Simulation summary

DFT-r2SCAN predicts that Ni5Al6O14 (space group C2/m) has a conventional cell volume (Z = 2) of 466.0 Å³.
MACE-MPA-0 (machine-learned potential) gives UPtSb (space group P63/mmc) a conventional cell volume (Z = 2) of 125.5 Å³.
DFT-PBEsol gives ZrV2Te4 (space group Cm) a conventional cell volume (14 atoms) of 334.7 Å³ and a volume per atom of 23.91 Å³.
MS-B86bl gives Au2Al (space group P63/mmc) a conventional cell volume (Z = 2) of 103.4 Å³.
DFT-PBEsol predicts that CaBiO2I (space group Cmcm) has a conventional cell volume (Z = 4) of 420.3 Å³.
B3LYP gives Heusler Co2MnGe a conventional cell volume (Z = 4) of 192.8 Å³.
SCAN gives SnGe4Se5 (space group Cm) a conventional cell volume of 479.7 Å³ and a number of atoms in the cell of 20.
DFT-PBEsol gives BaSrW2O8 (space group I-4) a conventional cell volume of 370.4 Å³, a number of formula units Z of 2 and a volume per atom of 15.43 Å³.
DFT-r2SCAN gives In3Sb2 (space group P-3m1) a conventional cell volume (Z = 1) of 155.6 Å³.
DFT-r2SCAN gives matlockite-type europium(II) fluoride bromide a conventional cell volume of 129.1 Å³ and a number of atoms in the cell of 6.
RPBE+D3 predicts that hcp Mg (space group P63/mmc) has a conventional cell volume of 46.80 Å³ and a number of atoms in the cell of 2.
LAK gives KBeSb (space group P63/mmc) a conventional cell volume of 170.6 Å³ and a number of atoms in the cell of 6.
vdW-DF2 gives ZrHf2O (space group Cmmm) a conventional cell volume (8 atoms) of 147.5 Å³ and a volume per atom of 18.43 Å³.
MS1 predicts that Sc3InO (space group Pm-3m) has a conventional cell volume of 88.88 Å³ and a number of atoms in the cell of 5.
DFT-r2SCAN gives SrMgPd2Zn (space group I-4m2) a conventional cell volume of 207.5 Å³ and a number of atoms in the cell of 10.
PET-MAD-S 1.6+D3(BJ) (machine-learned potential) predicts that C4H4GaI3N2 (space group P-1) has a conventional cell volume of 542.6 Å³ and a number of atoms in the cell of 28.
DFT (LDA) predicts that 2H delafossite copper(I) gallium oxide has a conventional cell volume (Z = 2) of 84.87 Å³.
BEEF-vdW gives K2CuIn3Se6 (space group C2/c) a conventional cell volume (Z = 8) of 2998 Å³.
DFT-r2SCAN gives LiBa2Fe2N3 (space group C2/c) a conventional cell volume (Z = 4) of 549.8 Å³ and a volume per atom of 17.18 Å³.
Stillinger-Weber (force field) predicts that Zn3CdSTe3 (space group Cm) has a conventional cell volume of 437.3 Å³, a number of formula units Z of 2 and a volume per atom of 27.33 Å³.
r²SCAN+rVV10 predicts that TlGeF3 (space group P1) has a conventional cell volume (Z = 1) of 96.40 Å³ and a volume per atom of 19.28 Å³.
r²SCAN+SOC gives Mg4ZnCd3In4 (space group P-43m) a conventional cell volume of 288.7 Å³ and a number of formula units Z of 1.
r²SCAN+rVV10 gives Bi5SbSe2Te7 (space group P3m1) a conventional cell volume of 498.3 Å³ and a number of atoms in the cell of 15.
MACE-MPA-0 (machine-learned potential) predicts that UCo2In (space group Fm-3m) has a conventional cell volume of 271.4 Å³ and a number of atoms in the cell of 16.